Calculated properties

## Li2ZnSnSe4 in Pc, no. 7, hole carriers
r2SCAN+SOC results
Seebeck coefficient at 300 K and a carrier concentration of 1e+18 cm⁻³: 509 μV K⁻¹
Seebeck coefficient at 300 K and a carrier concentration of 1e+19 cm⁻³: 317 μV K⁻¹
Seebeck coefficient at 300 K and a carrier concentration of 1e+20 cm⁻³: 159 μV K⁻¹
Seebeck coefficient at 300 K and a carrier concentration of 1e+21 cm⁻³: 47 μV K⁻¹

## VWCo6 in P-6m2
r²SCAN results
remark: metallic, and in good metals electrons carry most of the heat
B/G: 1.82
longitudinal sound velocity vL: 6.37 km/s
shear-wave speed cs: 3.59 km/s
Debye sound velocity vD: 3.99 km/s
ΘD: 533 K
minimum lattice contribution to the thermal conductivity: 1.5 W/(m·K)

## Ca2Ni4AlGe3 in P-4m2, no. 115
r²SCAN results
bulk modulus B: 106 GPa

## Au2Sn in P4/nmm, no. 129
r²SCAN results
formation energy: -0.07 eV per atom

## YbMnF5 in C2/c
r2SCAN+U results
net magnetic moment μ: 0.57 μB/atom

## Ba2AgPuO6 in I4/m, no. 87
r²SCAN results
formation energy relative to the convex hull: 0.0 meV/atom
cohesive energy of the solid: 5.22 eV per atom
mass density: 7.52 g/cm^3
formation energy with SOC: -2.565 eV per atom

## Pt8NiPd in P4/m
r²SCAN results
calculated E_gap: 0.00 eV

## ScFe2Si2 in Pbcm, no. 57, at 600 K
r²SCAN results
phonon thermal conductivity along the a axis: 6.3 W/(m·K)
phonon thermal conductivity along b: 7.0 W/(m·K)
c-axis lattice thermal conductivity: 9.3 W/(m·K)

## KLaTa2O7 in Amm2
HSE results
calculated minimum vertical gap between the valence and conduction bands: 4.10 eV
mass density: 6.43 g/cm^3
energy relative to competing phases: 34 meV/atom

## Y2ScPd in P4/mmm, no. 123
r²SCAN results
remark: metallic, and in good metals electrons carry most of the heat
B/G: 2.00
longitudinal sound velocity vL: 4.39 km/s
shear-wave speed cs: 2.40 km/s
Debye sound velocity vD: 2.68 km/s
ΘD: 271 K
minimum lattice contribution to the thermal conductivity: 0.59 W/(m·K)

## grattarolaite (Fe3O3(PO4)) in R3m
GW (G0W0@r2SCAN) results
calculated minimum vertical gap between the valence and conduction bands: 3.41 eV
calculated band gap with SOC: 3.40 eV
VBM quasiparticle weight Z: 0.72
Z factor at the conduction band edge: 0.63

## Li3B3C20 in Pm-3n, no. 223
r²SCAN results
calculated E_gap: 2.43 eV